Simulation summary

Within r2SCAN-L, InAl5PSb5 (P3m1) is found to have a volume of the unit cell of 343.8 Å³ and a number of atoms in the cell of 12.
Within DFT (r2SCAN), Li$_{2}$EuNb$_{2}$O$_{7}$ (lithium europium niobium oxide) (#139) is found to have a volume of the unit cell (Z = 2) of 282.5 Å³.
Within r2SCAN+rVV10, SrMg$_{2}$As$_{2}$ (strontium magnesium arsenide) (#164) is found to have a volume of the unit cell (5 atoms) of 123.9 Å³.
Within MACE-MPA-0 (machine-learned potential), Si$_{3}$Ge$_{3}$P$_{8}$ (#6) is found to have a volume of the unit cell of 302.2 Å³, a number of formula units Z of 1 and a volume per atom of 21.58 Å³.
ZnRe2O8 (P-3m1) was studied in r2SCAN+D3(BJ) (remark: doubtful: the pseudopotential, basis or grid may have caused an error), where its volume of the unit cell equals 172.3 Å³ and its number of atoms in the cell equals 11.
Ca$_{3}$Pd$_{2}$Ni$_{2}$Bi$_{8}$ intermetallic (#55) was studied in DFT (PBE), where its volume of the unit cell (Z = 2) equals 773.1 Å³ and its volume per atom equals 25.77 Å³.
Within PET-OMat-S (machine-learned potential), Cr$_{2}$CN (#123) is found to have a volume of the unit cell (Z = 1) of 34.80 Å³ and a volume per atom of 8.701 Å³.
PtNi$_{3}$O$_{6}$ (platinum nickel oxide) (#146) was studied in r2SCAN+rVV10, where its volume of the unit cell (hexagonal axes, Z = 3) equals 288.3 Å³.
CaCrF6 (R-3m) was studied in MACE-MPA-0 (machine-learned potential), where its volume of the unit cell (hexagonal axes) equals 302.9 Å³ and its number of atoms in the cell equals 24.
Within DFT (PBEsol), Ge2N2O (Cmc21) is found to have a volume of the unit cell of 277.0 Å³ and a number of atoms in the cell of 20.
ordered Na$_{0.5}$Li$_{0.5}$BiO$_{3}$ (#146) was studied in DFT (PBEsol), where its volume of the unit cell (hexagonal axes) equals 378.2 Å³ and its number of atoms in the cell equals 30.
V$_{9}$Os$_{3}$Ir$_{2}$B$_{22}$ (vanadium osmium iridium boride) (#187) was studied in DFT (r2SCAN), where its volume of the unit cell (Z = 1) equals 311.4 Å³.
Pt4BiSb3As4 (R3) was studied in DFT (LDA), where its volume of the unit cell (hexagonal axes, Z = 3) equals 718.1 Å³ and its volume per atom equals 19.95 Å³.
Rb$_{2}$CaCdCl$_{6}$ (rubidium calcium cadmium chloride) (#225) was studied in r2SCAN+rVV10, where its volume of the unit cell (Z = 4) equals 1159 Å³.
Ba2AgCuAl6 (R-3m) was studied in r2SCAN+rVV10+SOC, where its volume of the unit cell (hexagonal axes, 30 atoms) equals 700.3 Å³ and its volume per atom equals 23.34 Å³.
Pt$_{2}$CuAl intermetallic (#65) was studied in DFT (LDA), where its volume of the unit cell equals 106.5 Å³, its number of atoms in the cell equals 8 and its volume per atom equals 13.31 Å³.
Pd$_{2}$SiSe$_{4}$ (#97) was studied in rev-vdW-DF2, where its volume of the unit cell equals 628.9 Å³ and its number of atoms in the cell equals 28.
Within DFT (r2SCAN), LiCu$_{3}$Zr$_{2}$O$_{6}$ (lithium copper zirconium oxide) (#12) is found to have a volume of the unit cell of 312.0 Å³ and a number of formula units Z of 2.
La$_{3}$Zn$_{2}$Si$_{2}$ (lanthanum zinc silicide) (#12) was studied in DFT (r2SCAN), where its volume of the unit cell (Z = 2) equals 339.5 Å³ and its volume per atom equals 24.25 Å³.
Within hybrid DFT (HSE06), Zr$_{2}$NTe (#194) is found to have a volume of the unit cell of 139.0 Å³, a number of formula units Z of 2 and a volume per atom of 17.37 Å³.
Within PET-MAD-S 1.6 (machine-learned potential), ordered LaP$_{0.2}$Sb$_{0.8}$ (#139) is found to have a volume of the unit cell (20 atoms) of 671.9 Å³.
Within HSE06+D3(BJ), C42H24N16S2 (P-1) is found to have a volume of the unit cell (84 atoms) of 945.7 Å³.
AuCuSn$_{2}$ intermetallic (#164) was studied in DFT (PBE), where its volume of the unit cell equals 85.81 Å³ and its number of formula units Z equals 1.
Nb2S3Se (P3m1) was studied in PBE+D3(BJ), where its volume of the unit cell equals 115.9 Å³ and its number of atoms in the cell equals 6.